Simulation summary

r²SCAN predicts that tetragonal TiV₂ in I4/mmm, tetragonal has an absolute value of eQV_zz/h at the vanadium nucleus of 0.690 MHz and a highest nuclear quadrupole resonance frequency of vanadium of 0.147 MHz.

r²SCAN predicts that orthorhombic CoSc₂Zr in Pnma, orthorhombic has an absolute value of eQV_zz/h at the zirconium nucleus of 18.2 MHz, a highest nuclear quadrupole resonance frequency of zirconium of 5.29 MHz, a cobalt electric field gradient (Vzz) of 7.84 ×10²¹ V/m², a Co quadrupolar asymmetry parameter ηQ of 0.97, an absolute value of eQV_zz/h at the cobalt nucleus of 79.6 MHz and a highest nuclear quadrupole resonance frequency of cobalt of 15.4 MHz.

r²SCAN predicts that 1:2 ordered perovskite Ba₃MgO₉Ta₂ has an absolute value of eQV_zz/h at the tantalum nucleus of 243 MHz and a highest nuclear quadrupole resonance frequency of tantalum of 52.1 MHz.

r²SCAN predicts that MgPd3Zn3 in R-3m has an absolute value of eQV_zz/h at the palladium nucleus of 146 MHz, a highest nuclear quadrupole resonance frequency of palladium of 43.7 MHz, a zinc electric field gradient (Vzz) of 6.94 ×10²¹ V/m², a Zn quadrupolar asymmetry parameter ηQ of 0.21, an absolute value of eQV_zz/h at the zinc nucleus of 20.5 MHz and a highest nuclear quadrupole resonance frequency of zinc of 6.09 MHz.